Computed values

Compound	Space group	System	Theory	Result
orthorhombic zinc silicon nitride	Pna2$_1$	Bi substituting for Zn (Bi$_{Zn}$), 1/8 substitution	optB86b-vdW	net spin moment of the cell 0.999 μB; largest spin moment on one atom 0.404 μB
Sc$_3$NiPd$_2$Ga$_3$	P$\bar{6}$2m	-	r²SCAN	reflectance (450 nm) 50 %; reflectance (550 nm) 57 %; reflectance (633 nm) 57 %; reflectance (650 nm) 56 %
Sc2N	R-3m	(01-12) surface, ending in Sc over Sc and 2 N	r²SCAN	surface energy 1.55 J/m2
PbBi2Po4	R-3m	sheet, 2 layers	LDA	cleavage energy 0.39 J/m2